Computed values

full-Heusler DyPd2Pb was studied in PBEsol, harmonic, where its top-to-bottom frequency ratio of the lowest-lying gap in the PBEsol phonon spectrum (1 when there is no gap) equals 1, its ZPE (PBEsol) equals 15.9 meV per atom and its vibrational contribution to the entropy at T = 298 K from DFT-PBEsol equals 199.2 J/(mol K).

In the lab, N1 Ta1 (phase not stated) shows a standard entropy of 42.7 J/(mol K) (298 K). Within PBEsol, harmonic, hexagonal N1 Ta1 (P63/mmc, No. 194) is found to have a top-to-bottom frequency ratio of the lowest-lying gap in the PBEsol phonon spectrum (1 when there is no gap) of 1.81, a ZPE (PBEsol) of 68.7 meV per atom and a vibrational contribution to the entropy at T = 298 K from DFT-PBEsol of 37.0 J/(mol K).

monoclinic Li2 O6 Si1 Te1 (C2, No. 5) was studied in PBEsol, harmonic, where its top-to-bottom frequency ratio of the lowest-lying gap in the PBEsol phonon spectrum (1 when there is no gap) equals 1, its ZPE (PBEsol) equals 83.4 meV per atom and its vibrational contribution to the entropy at T = 298 K from DFT-PBEsol equals 135 J/(mol K).

RbLaS2 (R-3m) was studied in PBEsol, harmonic, where its top-to-bottom frequency ratio of the lowest-lying gap in the PBEsol phonon spectrum (1 when there is no gap) equals 1.17, its ZPE (PBEsol) equals 26.5 meV per atom and its vibrational contribution to the entropy at T = 298 K from DFT-PBEsol equals 152.4 J/(mol K).